Calculated properties

Calculations on HfO8Ti3 (P-1) with r2SCAN+rVV10 yield a conventional cell volume of 299.0 Å³ and a number of formula units Z of 2.
Calculations on NbTa3Si2 (Fmm2) with PBEsol yield a conventional cell volume of 380.6 Å³ and a number of formula units Z of 4.
Calculations on ordered Na0.5Li0.5TlCl4 (I-4) with r2SCAN+rVV10 yield a conventional cell volume of 603.6 Å³ and a number of atoms in the cell of 24.
Calculations on Ca2Ir2O5S (Cm) with SevenNet-l3i5 (machine-learned potential) yield a conventional cell volume of 253.1 Å³ and a number of formula units Z of 2.
With r2SCAN+D3(BJ), we obtain for ordered Mg0.5Zn0.5S0.75Te0.25 (Amm2) a conventional cell volume of 368.2 Å³ and a number of atoms in the cell of 16.
With r²SCAN, we obtain for Sr3Zn2Al9 (Immm) a conventional cell volume of 598.9 Å³ and a number of formula units Z of 2.
With MACE-MPA-0 (machine-learned potential), we obtain for fluorite-type PtSn2 (Fm-3m) a conventional cell volume (12 atoms) of 282.3 Å³.
With SevenNet-l3i5 (machine-learned potential), we obtain for Fe4MnV5 (P4/mmm) a conventional cell volume (Z = 1) of 120.1 Å³.